DFT results

BaAg₂SnTe₄ (I222, No. 23) | HSE | V/N 35.0 Å³/atom
(1 1 0) MnPt₇ surface (Fm3̄m, No. 225), a half layer of Pt termination above MnPt₃ | r²SCAN | surface energy γ 1.96 J m-2
SrCa₃Zn₈ (P3m1, No. 156) | r²SCAN | Drude plasma energy ħΩ_p 4.25 eV | square root of the mean-square Fermi velocity 5.67 ×10⁵ m/s | product of resistivity and mean free path 16.5 ×10⁻¹⁶ Ω m² | lowest plasma frequency ωp 3.55 eV | highest plasma frequency ωp in any direction 4.57 eV | figure of merit ρλ along the optimal transport axis 15.2 ×10⁻¹⁶ Ω m²
MgGaAlS4 (I-4) | r²SCAN (remark: without LO-TO splitting) | highest optical phonon frequency at Γ 448 1/cm
PbS(110)/cubic LaAlO₃(110) interface | r2SCAN+rVV10 | work of interfacial separation 0.66 J m-2 | shortest interatomic distance across the interface 2.34 Å | interface dipole potential -0.58 eV
film of V(110) on Ca₂Pt₃O₈(0001) | r2SCAN+rVV10 with HSE06 band edges (remark: this method failed a lab check: a barrier's change between two metals on one substrate) | n-type barrier height 1.04 eV | p-type barrier height 1.92 eV
BaLaCuS₃ (Pnma, No. 62) | r2SCAN+rVV10 | energy above hull (E_hull) 75 meV per atom | atomisation energy per atom 5.25 eV/atom | ρ_calc 4.65 g cm⁻³
CuAl₅Se₈ (F4̄3m, No. 216) | r²SCAN | number of electrons in occupied 3d states per Cu atom 9.8 | Cu 3d-band center vs. VBM (occupied states) -1.36 eV | number of electrons in occupied 3p states per Al atom 1.7 | number of electrons in occupied 4p states per Se atom 4.6 | Se 4p-band center vs. VBM (occupied states) -3.20 eV
Zr₁₀CoSb₅ (I422, No. 97) | r²SCAN | Zr 4d contribution to N(EF) in states per eV per Zr atom 0.67 | Co 3d contribution to N(EF) in states per eV per Co atom 0.36 | Sb 5s contribution to N(EF) in states per eV per Sb atom 0.008 | Sb 5p contribution to N(EF) in states per eV per Sb atom 0.080
Pr₂Zr₂O₇ on GaN | r2SCAN with hybrid band edges (remark: a learned potential made the glass; this method failed a lab check: barrier for electrons; 4f levels left out) | ΔEc (Pr₂Zr₂O₇ relative to GaN) 1.675 eV
HfPdIn₂ (P4/mmm, No. 123) | r²SCAN | shear modulus G 50.5 GPa | Young's modulus of elasticity 133 GPa | ν 0.31 | ρ_calc 11 g cm⁻³ | bulk modulus −V(∂P/∂V) 119 GPa | Ranganathan–Ostoja-Starzewski anisotropy index 0.95
amorphous TiO₂, Cᵢ center, mean over sites | HSE (remark: this method missed its lab check; a learned potential made the glass; only 2 of 6 sites gave a value) | vertical level position in the gap measured from EV, charge change -1 to 0 2.41 eV | vertical defect level below Ec, charge state -1 to 0 1.83 eV